First-principles data

Within GGA-PBEsol, cubic ZnMg$_{3}$O$_{4}$ (Pm$\bar{3}$m) (at 15 GPa) is found to have a lowest optical phonon at the zone centre (negative if imaginary) of 194.2 cm⁻¹, a mean lattice thermal conductivity at 300 K of 44.46 W/(m K) and a mean lattice thermal conductivity at 300 K with a single isotope of each element of 47.76 W/(m K).
orthorhombic AlB$_{4}$N$_{3}$P$_{2}$ (Imm2) was studied in r²SCAN, where its lowest optical phonon at the zone centre (negative if imaginary) equals 116.2 cm⁻¹.
Within GGA-PBEsol, tetragonal GaNaGeO$_{4}$ (I$\bar{4}$) is found to have a lowest optical phonon at the zone centre (negative if imaginary) of 126.7 cm⁻¹.
L12 CrNi3 (Pm-3m) (+2% uniaxial strain along [001]) was studied in HSE (remark: doubtful), where its lowest optical phonon at the zone centre (negative if imaginary) equals 201.2 cm⁻¹.
rhombohedral Ga$_{5}$N$_{2}$As$_{2}$Sb (R3m) (-1% biaxial strain in the (0001) plane) was studied in GGA-PBEsol (remark: doubtful: differences from other cells or methods may come from unequal k-meshes, smearings or other settings), where its lowest optical phonon at the zone centre (negative if imaginary) equals 32.98 cm⁻¹.
orthorhombic Pd$_{2}$Ta (Immm) (-0.75% biaxial strain in the (100) plane) was studied in HSE, where its lowest optical phonon at the zone centre (negative if imaginary) equals 123.2 cm⁻¹.
Within GGA-PBEsol, tetragonal IrCo$_{3}$Nb$_{4}$ (I4/mmm) (-3% uniaxial strain along [110]) is found to have a lowest optical phonon at the zone centre (negative if imaginary) of 54.10 cm⁻¹.
Within SevenNet-0 (machine-learned potential), Cs2KCdF6 (C2/m) is found to have a lowest optical phonon at the zone centre (negative if imaginary) of -30.13 cm⁻¹.
Within GGA-PBEsol, orthorhombic SnZnP$_{14}$ (Pnma) (-3% uniaxial strain along [010]) is found to have a lowest optical phonon at the zone centre (negative if imaginary) of 34.22 cm⁻¹.
monoclinic MoCa$_{2}$O$_{5}$ (C2) was studied in HSE, where its lowest optical phonon at the zone centre (negative if imaginary) equals 167.6 cm⁻¹.
Within HSE, Co2HfSi2 (I4/mmm) is found to have a lowest optical phonon at the zone centre (negative if imaginary) of 141.7 cm⁻¹.
Within GGA-PBEsol, orthorhombic Lu$_{2}$S$_{2}$Te (Immm) is found to have a lowest optical phonon at the zone centre (negative if imaginary) of 34.73 cm⁻¹, a mean electronic relative permittivity of 7.848 and a long-wavelength refractive index (mean over directions) of 2.801.
tetragonal Pb$_{2}$Ga$_{2}$KCs (P4mm) was studied in HSE (remark: doubtful: it relaxed to a cell whose proportions differ from the given one's by over 8%), where its lowest optical phonon at the zone centre (negative if imaginary) equals 13.74 cm⁻¹.
rhombohedral NaIF$_{6}$ (R$\bar{3}$) was studied in vdW-DF-C09, where its lowest optical phonon at the zone centre (negative if imaginary) equals 89.91 cm⁻¹.
Within PET-MAD-S 1.6 (machine-learned potential), orthorhombic AgRuMo$_{5}$Ti (Pmm2) is found to have a lowest optical phonon at the zone centre (negative if imaginary) of 94.64 cm⁻¹.
Within r2SCAN+D3(BJ), tetragonal AlMg$_{2}$NaS$_{4}$ (I$\bar{4}$2m) (+1.2% biaxial strain in the (100) plane) is found to have a lowest optical phonon at the zone centre (negative if imaginary) of 115.0 cm⁻¹, a mean electronic relative permittivity of 3.748 and a long-wavelength refractive index (mean over directions) of 1.936.
Within r2SCAN+D3(BJ), Ag4I3Br (I-42m) is found to have a lowest optical phonon at the zone centre (negative if imaginary) of 15.67 cm⁻¹, a mean electronic relative permittivity of 4.551 and a long-wavelength refractive index (mean over directions) of 2.133.
elpasolite ScNaCs$_{2}$Br$_{6}$ was studied in GGA-PBEsol, where its lowest optical phonon at the zone centre (negative if imaginary) equals 13.02 cm⁻¹.
Within PET-OMat-S (machine-learned potential), monoclinic GaAl$_{3}$In$_{2}$Zn$_{2}$Sr$_{2}$ (C2) is found to have a lowest optical phonon at the zone centre (negative if imaginary) of 58.83 cm⁻¹.
trigonal Zn$_{2}$STe (P3m1) (+3% uniaxial strain along [11-20]) was studied in GGA-PBEsol, where its lowest optical phonon at the zone centre (negative if imaginary) equals 33.90 cm⁻¹.
Within GGA-PBEsol, orthorhombic Ru$_{3}$VO$_{8}$ (Immm) is found to have a lowest optical phonon at the zone centre (negative if imaginary) of -325.8 cm⁻¹.
Within PET-OMat-S (machine-learned potential), cubic ZnCo$_{2}$Nb (Fm$\bar{3}$m) (-1.2% biaxial strain in the (001) plane) is found to have a lowest optical phonon at the zone centre (negative if imaginary) of 192.8 cm⁻¹.
Within GGA-PBEsol, rhombohedral LaCsSSe (R3m) is found to have a lowest optical phonon at the zone centre (negative if imaginary) of 54.24 cm⁻¹, a mean electronic relative permittivity of 5.236, a mean lattice thermal conductivity at 300 K of 2.038 W/(m K), a lattice thermal conductivity across the c axis at 300 K of 2.349 W/(m K), a lattice thermal conductivity along the c axis at 300 K of 1.414 W/(m K) and a mean lattice thermal conductivity at 300 K with a single isotope of each element of 2.046 W/(m K).
Ca4As2ClBr (P2/m) was studied in SevenNet-l3i5 (machine-learned potential), where its lowest optical phonon at the zone centre (negative if imaginary) equals 52.95 cm⁻¹.